ordered HgSe0.5S0.5 [I-42d, #122] was studied in r²SCAN+rVV10, where its d_NN(Hg–S) equals 2.56 Å and its d_NN(Hg–Se) equals 2.66 Å.
intermetallic Ca8Mg2Ir [C2/m, #12] was studied in DFT (r2SCAN), where its modulus of rigidity (G) equals 10.4 GPa, its E equals 27.4 GPa, its Poisson coefficient equals 0.31, its ρ_calc equals 2.52 g/cm³, its B equals 24.1 GPa and its universal anisotropy equals 0.88.
intermetallic SrAu2ZnAl [I-4m2, #119] was studied in DFT (r2SCAN), where its energy width ΔE of the hyperbolic window equals 0.00 eV and its mean imaginary dielectric constant ε₂ due to interband transitions at wavelengths of 800 to 2500 nm equals 31.
the thallium mercury tin telluride Tl2HgSnTe4 [I-42m, #121] was studied in G0W0@r²SCAN (with r²SCAN's spin-orbit coupling added), where its calculated min. direct gap (G0W0, incl. SOC) equals 0.89 eV and its calculated difference between the direct and fundamental band gaps (G0W0+SOC) equals 0.34 eV.
Ba5Sn2 [C2/c] was studied in DFT (r2SCAN), where its C11 equals 34.1 GPa, its C12 equals 12.4 GPa, its C13 equals 5.1 GPa, its C22 equals 27.1 GPa, its C23 equals 11.0 GPa and its C33 equals 8.8 GPa.
Within hybrid DFT (HSE06), Co on the Ta site (CoTa) in barium indium tantalum oxide Ba2InTaO6 [Fm-3m, #225] is found to have a triple donor level (2+/3+) above E_v of 0.16 eV, a triple donor level (2+/3+) below E_c of 5.72 eV, a transition level (0/2+) above E_v of 0.83 eV, a transition level (0/2+) below E_c of 5.05 eV, an acceptor level (1-/0) above E_v of 1.03 eV and an acceptor level (1-/0) below E_c of 4.85 eV.
Within AM05, intermetallic Sr3Pt4Zn4 [I-43m, #217] (remark: doubtful: it includes the strain energy of another functional's geometry) is found to have an E_f of -0.5 eV per atom.
Mobile electrons in Ge1 Na2 O3 [Cmc2_1, #36] was studied in HSE06+SOC, where its Seebeck coefficient S at room temperature and doping concentration 1e+18 cm⁻³ equals -387 μV K⁻¹, its Seebeck coefficient S at room temperature and doping concentration 1e+19 cm⁻³ equals -197 μV K⁻¹ and its Seebeck coefficient S at room temperature and doping concentration 1e+20 cm⁻³ equals -60 μV K⁻¹.
S3 Se2 Te1 Zn6 [P31m, #157] was studied in DFT (r2SCAN), where its ρ_calc equals 4.862 g/cm³, its average distance from each atom to its closest neighbor equals 2.383 Å, its lattice constant a equals 6.852 Å, its c-axis lattice parameter equals 6.502 Å and its ⟨d_NN⟩ (Zn site, 4-fold coordination) equals 2.431 Å.
Within the study of a defect in HSE06 (with r²SCAN's lattice and size correction), interstitial H in brookite TiO2 [Pbca] is found to have a HSE06 donor charge transition level below the conduction band minimum of 0.23 eV, a distance of the deepest charge transition level from the closer band edge, calculated with HSE06 of 0.23 eV and a H⁺ interstitial formation energy at the valence band edge with respect to gas-phase H2 (HSE06 hybrid functional) of -2.48 eV.
Within DFT (r2SCAN), intermetallic SrPd2Bi [Pna2_1, #33] is found to have an average Sr Bader charge of 1.40 e, an average Pd Bader charge of -0.64 e and an average Bi Bader charge of -0.13 e.
Within r²SCAN+rVV10, Br1 I1 Nb1 O1 [C2, #5] is found to have an effective mass of holes in the c direction of 1.6 m0, a m_h* (⊥ bc plane) of 4.1 m0 and a hole effective mass along b of 38 m0.
The (01-12) surface of titanium tin sulfide Ti4SnS8 [R-3m, #166] (terminated by 2 S, with Ti2Sn beneath) was studied in DFT (r2SCAN), where its electron work function equals 4.6 eV.
PtAgAu14 [Amm2] was studied in DFT (r2SCAN), where its platinum 5d density of states at the Fermi energy per eV per platinum atom equals 0.47, its silver 4d density of states at the Fermi energy per eV per silver atom equals 0.063 and its gold 5d density of states at the Fermi energy per eV per gold atom equals 0.11.
K1 Lu1 O7 P2 [P2_1/c, #14] was studied in DFT (r2SCAN), where its root-mean-square displacement of potassium atoms along a at 298 K equals 0.167 Å, its rms vibrational amplitude of K in the b direction at 298 K equals 0.209 Å, its square root of the c-axis mean-square displacement (MSD) of K at 298 K equals 0.157 Å, its root-mean-square displacement of lutetium atoms along a at 298 K equals 0.087 Å, its rms vibrational amplitude of Lu in the b direction at 298 K equals 0.075 Å and its square root of the c-axis mean-square displacement (MSD) of Lu at 298 K equals 0.088 Å.
Within DFT (r2SCAN), TaV2N [C2/m] is found to have a N(E_F) with SOC of 0.51 per eV per atom and a cohesive energy including spin-orbit coupling of 6.23 eV per atom.
Within hybrid DFT (HSE06), the tin oxide SnO [Cmce, #64] is found to have a calculated minimum direct band gap of 2.44 eV. In experiments on SnO (P4/nmm), the smallest direct gap is 2.27 eV.
the francium plutonium chloride FrPu2Cl7 [Cmmm, #65] was studied in r²SCAN+U, where its E_f equals -2.4 eV per atom.
Within r²SCAN+rVV10, Ge1 P1 [Cmc2_1, #36] is found to have a hull distance of 0.0 meV atom⁻¹, a cohesive energy of 3.82 eV per atom and a ρ_calc of 3.91 g/cm³. In the lab, Ge1 P1 (tetragonal high-pressure phase (distorted NaCl), quenched, I4mm) shows a density of 4.9 g/cm³ (X-ray density).
Au3 Bi2 Sb1 [Cmcm, #63] was studied in BEEF-vdW, where its DOS near E_F (about ±0.4 eV) equals 0.434 states/eV per atom.
Interstitial Sc in zircon-type ScAsO4 [I41/amd] (in the growth that favours it most) was studied in r²SCAN with HSE06 band edges, where its E_f(q = +3, E_F = E_VBM) equals -4.67 eV, its E_f(q = +1, E_F = E_VBM) equals 1.53 eV, its E_f(q = 0, E_F = E_VBM) equals 5.99 eV and its E_f(q = -1, E_F = E_VBM) equals 10.12 eV.
Within DFT (r2SCAN), intermetallic Y6Mg5Ag [Cmmm, #65] is found to have a density of states at the Fermi level of 1.04 per eV per atom.
Within r²SCAN+rVV10 with HSE06 band edges, vanadium on the Mg site in wurtzite MgSe is found to have a zero-phonon energy for hole capture at a centre of charge 0 of 1.98 eV, a relaxation energy for hole capture in charge state 0 of 0.51 eV, a ⟨ħω⟩ (h⁺ capture, initial q = 0) of 27 meV, a lower-bound Huang-Rhys factor for capture of a hole by the defect with charge 0 of 18.8, a classical barrier for nonradiative hole capture in charge state 0 of 1.05 eV and a vertical emission energy for radiative hole capture by the 0 state of 1.47 eV.
Within DFT (r2SCAN), HfAu8Zn2 [C2/m] is found to have a calculated E_gap of 0.0 eV.
Mobile electrons in cesium lead chloride Cs2PbCl6 [Fm-3m, #225] was studied in HSE06+SOC, where its maximum PF/τ at room temperature equals 2.7 ×10¹⁰ W/(m K² s), its maximum PF/τ at 600 K equals 7.3 ×10¹⁰ W/(m K² s) and its maximum PF/τ at 900 K equals 12 ×10¹⁰ W/(m K² s).
Ta2MnCo5B2 [P4/mbm] was studied in DFT (r2SCAN), where its site magnetic moment (max.) equals 3.30 μB, its saturation magnetization equals 0.85 T, its absolute DOS spin polarization at E_F equals 78 % and its E(lowest non-FM order) − E(FM) equals 38 meV per magnetic atom.
O1 Sc2 Se2 [C2/m, #12] was studied in DFT (r2SCAN), where its one-dimensional rms displacement of Sc atoms at 0 K equals 0.046 Å, its one-dimensional rms displacement of O atoms at 0 K equals 0.059 Å and its one-dimensional rms displacement of Se atoms at 0 K equals 0.042 Å.
the rubidium copper mercury chloride Rb3CuHg2Cl8 [P-3m1, #164] was studied in r²SCAN+rVV10, where its electron mass m* in the basal (ab) plane equals 0.37 m0 and its electron effective mass m_e* along the c direction equals 0.71 m0.
Nb on the Ti site (NbTi) in B2 TiRu (1 in 16) was studied in r²SCAN+D3(BJ) (remark: doubtful), where its substitution energy E_sub equals 1.0 eV.
Cu1 Ge1 P1 S1 [Pca2_1, #29] (temperature: 600, bands: hse06, carriers: electrons, doping: 19) was studied in AMSET without the carriers' screening of phonons (r²SCAN's bands fitted to HSE06's, with spin-orbit coupling), where its polar optical phonon scattering rate of electrons in the pure crystal at 600 K equals 29.8 per ps and its AMSET-predicted Seebeck coefficient α at 600 K for 10¹⁹ cm⁻³ electron doping equals -436 μV K⁻¹.
intermetallic LiScNiPb [F-43m, #216] was studied in DFT (r2SCAN), where its electron effective mass for density of states calculations equals 5.1 m0, its N_c at room temperature equals 2.9e+20 cm⁻³, its energy difference between the first and second conduction bands equals 1.40 eV, its valence-band hole effective mass equals 0.38 m0, its hole DOS mass m_dh equals 2.3 m0 and its effective density of states for holes at room temperature equals 8.5e+19 cm⁻³.
Within DFT (r2SCAN), the molybdenum iron germanide MoFe14Ge [Cmmm, #65] is found to have a Mo 4d PDOS per atom integrated over occupied states of 5.4, an occupied Mo 4d band center relative to the Fermi level of -3.24 eV, a Fe 3d PDOS per atom integrated over occupied states of 6.8, an occupied Fe 3d band center relative to the Fermi level of -2.48 eV, a Ge 4s PDOS per atom integrated over occupied states of 1.4 and an occupied Ge 4s band center relative to the Fermi level of -10.14 eV.